Computed values

B4P3Sb (I-42m) by GFN1-xTB (tight binding) -> conventional cell volume (16 atoms) 207.6 Å³, volume per atom 12.97 Å³
Al2CuPt3 (P3m1) by HSE06 -> unit cell volume (Z = 1) 88.28 Å³, volume per atom 14.71 Å³
AlGa2In3P6 (C2) by PBEsol -> cell volume V 544.3 Å³, number of atoms in the cell 24, volume per atom 22.68 Å³
Sc2N (P63mc) by r2SCAN -> unit cell volume (Z = 2) 96.38 Å³
MgO (Fm-3m) by LAK -> volume of the unit cell 74.21 Å³, number of atoms in the cell 8
Ta2Ru (I4/mmm) by WC -> cell volume (6 atoms) 97.95 Å³, volume per atom 16.32 Å³
Al3Sc5 (P63/mcm) by r2SCAN -> unit cell volume (16 atoms) 351.5 Å³
Sn4WC5 (P3m1) by PET-MAD-S 1.6 (machine-learned potential) -> unit cell volume 154.4 Å³, number of formula units Z 1, volume per atom 15.44 Å³
AlIn3P4 (R3m) by GFN1-xTB (tight binding) -> unit-cell volume (hexagonal axes) 602.8 Å³, number of atoms in the cell 24, volume per atom 25.12 Å³
KY3S5 (Cmcm) by r2SCAN+rVV10 -> volume of the unit cell (36 atoms) 896.0 Å³
VBiO4 (C2) by r2SCAN -> cell volume (12 atoms) 185.5 Å³
Al4Ru3Fe (P4/mmm) by PBEsol -> volume of the conventional unit cell (Z = 1) 102.5 Å³
GaAlAsSb (P3m1) by PET-OMat-S (machine-learned potential) -> conventional cell volume 106.8 Å³, number of atoms in the cell 4, volume per atom 26.70 Å³
KZrF5 (Immm) by SevenNet-0 (machine-learned potential) -> unit-cell volume (14 atoms) 297.7 Å³
MgAu (P63/mmc) by PET-MAD-S 1.6 (machine-learned potential) -> volume of the conventional unit cell (Z = 2) 82.62 Å³, volume per atom 20.65 Å³
Ru5Mo2W (Fmm2) by HISS -> volume of the unit cell 446.5 Å³, number of formula units Z 4
Pb3Zn3Se5Te (P3m1) by LDA -> cell volume V 347.6 Å³, number of atoms in the cell 12
Pb2NbSnS6 (P4/mmm) by PBE -> conventional cell volume (Z = 1) 246.2 Å³
LuN (Fm-3m) by PBE+D3(BJ) -> volume of the conventional unit cell 105.4 Å³, number of formula units Z 4
Al2CuTi (Fm-3m) by PET-OMat-S (machine-learned potential) -> volume of the unit cell 237.0 Å³, number of formula units Z 4
Ag3AuTi2 (P4mm) by r2SCAN -> unit cell volume (Z = 1) 101.5 Å³, volume per atom 16.92 Å³
Bi4Al4GaInP2 (Cm) by LDA -> volume of the unit cell (24 atoms) 663.1 Å³, volume per atom 27.63 Å³
Cu2BaSe2 (Pnma) by HSE06 -> unit cell volume 440.3 Å³, number of formula units Z 4
IrSrSi (P4/nmm) by MS-B86bl -> unit cell volume 149.9 Å³, number of atoms in the cell 6, volume per atom 24.99 Å³